Calculated properties

r2SCAN+rVV10 predicts that amorphous indium-germanium-arsenic-selenium (9 at.% In, 10 at.% Ge, 29 at.% As and 52 at.% Se) (remark: a learned potential made the glass) has an electronic dielectric constant of 8.86 and a static dielectric constant of 15.7.
r2SCAN+rVV10 gives amorphous silicon-selenium (22 at.% Si and 78 at.% Se) (remark: a learned potential made the glass) an electronic dielectric constant of 5.19 and a static dielectric constant of 6.27.
r2SCAN+rVV10 predicts that amorphous Zr-Sc-Sr-O (cation ratio Zr:Sc:Sr = 57:35:8) (remark: a learned potential made the glass) has an electronic dielectric constant of 4.41 and a static dielectric constant of 22.5.
r2SCAN+rVV10 predicts that amorphous Hf29Si5.7Zr3O36.1N26.2 (remark: a learned potential made the glass) has an electronic dielectric constant of 5.38 and a static dielectric constant of 23.0.
r2SCAN+rVV10 predicts that amorphous Si27.8B7.9Al5.8O23.4N35.1 (remark: a learned potential made the glass) has an electronic dielectric constant of 3.25 and a static dielectric constant of 6.58.
r2SCAN+rVV10 gives amorphous gallium-germanium-tellurium-selenium (30 at.% Ga, 25 at.% Ge, 12 at.% Te and 33 at.% Se) (remark: a learned potential made the glass) an electronic dielectric constant of 11.9 and a static dielectric constant of 19.3.
r2SCAN+rVV10 predicts that amorphous La53Ta27Al15Hf5 oxide (remark: a learned potential made the glass) has an electronic dielectric constant of 3.97 and a static dielectric constant of 21.0.
r2SCAN+rVV10 gives amorphous Bi-doped GeO2 (21 cation % Bi) (remark: a learned potential made the glass) an electronic dielectric constant of 3.19 and a static dielectric constant of 8.74.
r2SCAN+rVV10 gives amorphous Ca-doped SiO2 (20 cation % Ca) (remark: a learned potential made the glass) an electronic dielectric constant of 2.33 and a static dielectric constant of 5.47.
r2SCAN+rVV10 gives amorphous Zn79In13Sn8 oxide (remark: a learned potential made the glass) an electronic dielectric constant of 4.38 and a static dielectric constant of 12.9.
r2SCAN+rVV10 gives amorphous Ta-doped HfO2 (17 cation % Ta) (remark: a learned potential made the glass) an electronic dielectric constant of 4.42 and a static dielectric constant of 19.3.
r2SCAN+rVV10 gives amorphous Ge48Te29Se23 (remark: a learned potential made the glass) an electronic dielectric constant of 16.1 and a static dielectric constant of 29.8.
r2SCAN+rVV10 predicts that amorphous Nb51Ta17Ti12Te20 oxide (remark: a learned potential made the glass) has an electronic dielectric constant of 4.59 and a static dielectric constant of 24.4.
r2SCAN+rVV10 gives amorphous Si-Al-B-Mg-O (cation ratio Si:Al:B:Mg = 42:31:16:11) (remark: a learned potential made the glass) an electronic dielectric constant of 2.39 and a static dielectric constant of 6.32.
r2SCAN+rVV10 gives amorphous Al21.5Ba10.3Hf7.7La3.4O44.4N12.5 (remark: a learned potential made the glass) an electronic dielectric constant of 3.67 and a static dielectric constant of 14.0.
r2SCAN+rVV10 predicts that amorphous Zn-In-Mg-O (cation ratio Zn:In:Mg = 51:33:16) (remark: a learned potential made the glass) has an electronic dielectric constant of 4.17 and a static dielectric constant of 13.3.
r2SCAN+rVV10 predicts that amorphous Zr/Ti-doped Al2O3 (19 cation % Zr and 5 cation % Ti) (remark: a learned potential made the glass) has an electronic dielectric constant of 3.34 and a static dielectric constant of 11.7.
r2SCAN+rVV10 gives amorphous Si51Al49 oxynitride with 12% N (remark: a learned potential made the glass) an electronic dielectric constant of 2.63 and a static dielectric constant of 6.23.
r2SCAN+rVV10 gives amorphous Zn-doped SiO2 (6 cation % Zn) (remark: a learned potential made the glass; the cells have voids) an electronic dielectric constant of 2.17 and a static dielectric constant of 3.99.
r2SCAN+rVV10 gives amorphous Si-Sr-La-O (cation ratio Si:Sr:La = 71:19:10) (remark: a learned potential made the glass) an electronic dielectric constant of 2.57 and a static dielectric constant of 7.80.
r2SCAN+rVV10 gives amorphous In20Ge17Te63 (remark: a learned potential made the glass) an electronic dielectric constant of 14.7 and a static dielectric constant of 28.6.
r2SCAN+rVV10 predicts that amorphous Al80Ge20 oxide (remark: a learned potential made the glass) has an electronic dielectric constant of 2.93 and a static dielectric constant of 8.59.
r2SCAN+rVV10 gives amorphous Nb-doped TiO2 (8 cation % Nb) (remark: a learned potential made the glass) an electronic dielectric constant of 5.63 and a static dielectric constant of 34.3.
r2SCAN+rVV10 predicts that amorphous Si-doped La2O3 (19 cation % Si) (remark: a learned potential made the glass) has an electronic dielectric constant of 3.97 and a static dielectric constant of 24.0.